Cd₃Sm₄ (I4/mmm, tetragonal)
functional: r2SCAN meta-GGA
remark: 4f moments left out; the magnetic order is undecided
magnetic moment per atom: 0.00 Bohr magnetons per atom